First-principles data

Calculations on BiSb3Te6 (Cm, monoclinic) with r2SCAN+rVV10 yield a unit cell volume of 668.2 Å³, a number of atoms in the cell of 20 and a volume per atom of 33.41 Å³.
With r2SCAN, we obtain for ZrRb2Br5Cl (I4mm, tetragonal) a unit cell volume of 609.9 Å³ and a number of formula units Z of 2.
With HISS, we obtain for Zr4N2SbS (P-6m2, hexagonal) a unit cell volume (8 atoms) of 126.9 Å³.
With PBE, we obtain for zinc-blende ZnS (F-43m) a cell volume V of 162.0 Å³, a number of atoms in the cell of 8 and a volume per atom of 20.25 Å³.
With SevenNet-l3i5 (machine-learned potential), we obtain for calcium copper fluoride (CaCuF6) (R-3, rhombohedral) a unit-cell volume (hexagonal axes, Z = 3) of 336.4 Å³.
Calculations on tungsten phosphide (W3P) (I-42m, tetragonal) with MACE-MPA-0 (machine-learned potential) yield a volume of the conventional unit cell of 468.7 Å³ and a number of formula units Z of 8.
With PBE, we obtain for bismuth aluminum oxide (Bi3AlO6) (R3, rhombohedral) a volume of the conventional unit cell (hexagonal axes, 30 atoms) of 438.8 Å³.
With r2SCAN, we obtain for Au (R-3m, rhombohedral) a volume of the unit cell (hexagonal axes) of 158.0 Å³, a number of atoms in the cell of 9 and a volume per atom of 17.55 Å³.
With LDA, we obtain for 2H-AgGaO2 (P63/mmc) a volume of the unit cell of 93.61 Å³ and a number of formula units Z of 2.
Calculations on rubidium manganese fluoride (Rb3MnF7) (P4/mbm, tetragonal) with HSE06 yield a volume of the conventional unit cell of 391.8 Å³ and a number of formula units Z of 2.
Calculations on PtSe4 (P21/c) with rev-vdW-DF2 yield a unit-cell volume of 223.9 Å³ and a number of formula units Z of 2.
With r2SCAN+U, we obtain for cesium strontium nickel fluoride (Cs3SrNi2F9) (P-3m1, trigonal) a unit-cell volume (Z = 1) of 248.0 Å³ and a volume per atom of 16.53 Å³.
Calculations on Ti2Ag (I4/mmm) with r2SCAN yield a unit-cell volume (6 atoms) of 102.5 Å³ and a volume per atom of 17.08 Å³.
With HSEsol+SOC, we obtain for LaHfNi2Ge2 (P-3m1) a conventional cell volume (6 atoms) of 106.1 Å³.
Calculations on aluminum germanide (Al8Ge) (I4/mmm, tetragonal) with r2SCAN yield a volume of the conventional unit cell of 290.2 Å³ and a number of formula units Z of 2.
Calculations on the Mn-Ir compound MnIr8 (I4/mmm, tetragonal) with r2SCAN yield a volume of the conventional unit cell (18 atoms) of 253.4 Å³.
With r2SCAN, we obtain for the Pa-Zr-Co compound PaZrCo2 (Amm2, orthorhombic) a conventional cell volume (8 atoms) of 137.0 Å³.
Calculations on the Co-Pt-Ni compound Co3Pt3Ni (R3m, rhombohedral) with PBEsol yield a conventional cell volume (hexagonal axes) of 268.1 Å³ and a number of atoms in the cell of 21.
With r2SCAN, we obtain for Li8Al6Ti6TaNb9O50 (P1) a unit cell volume (80 atoms) of 928.8 Å³.
With r2SCANh, we obtain for CrVO4-type InPO4 a cell volume (Z = 4) of 289.7 Å³.
Calculations on Sb3O4Cl (P2/c, monoclinic) with PBE yield a volume of the unit cell (Z = 2) of 307.8 Å³.
With rVV10, we obtain for CoC2N2S2 (P-1) a conventional cell volume (7 atoms) of 108.1 Å³.
Calculations on titanium vanadium aluminum nitride (Ti3VAl2N2) (P-3m1, trigonal) with r2SCAN yield a unit cell volume of 203.3 Å³ and a number of atoms in the cell of 16.
Calculations on In5N2P2Sb (R3m) with PBEsol yield a conventional cell volume (hexagonal axes, Z = 3) of 678.4 Å³.
With PBEsol, we obtain for ordered Si0.5Sn0.25Ge0.25 (Cm, monoclinic) a conventional cell volume (24 atoms) of 573.2 Å³.
With HSE03, we obtain for the Fe-Ir compound FeIr3 (I4/mmm, tetragonal) a unit cell volume (8 atoms) of 110.3 Å³.
With rVV10, we obtain for A15 GaMo3 a unit-cell volume (8 atoms) of 125.2 Å³.
With r2SCAN+U, we obtain for iron indium rhodium oxide (Fe6InRh5O18) (P-31m, trigonal) a volume of the conventional unit cell (Z = 1) of 328.5 Å³.
Calculations on SnGe4Se6 (C2/m) with PBEsol yield a volume of the conventional unit cell (Z = 2) of 504.4 Å³.
With HSE06, we obtain for Bi3Pd2Fe2Zr4Sb (C2, monoclinic) a volume of the conventional unit cell (24 atoms) of 493.3 Å³ and a volume per atom of 20.55 Å³.
Calculations on Na3Y2AcS6 (C2/m) with r2SCAN yield a unit cell volume of 583.2 Å³ and a number of atoms in the cell of 24.
Calculations on HfSSe (P3m1, trigonal) with r2SCAN+rVV10 yield a volume of the conventional unit cell of 71.17 Å³ and a number of atoms in the cell of 3.